Calculated properties

r²SCAN gives Ba<sub>3</sub>NiO<sub>5</sub> in I4/mcm, #140 an enthalpy of formation of -2.24 eV/atom.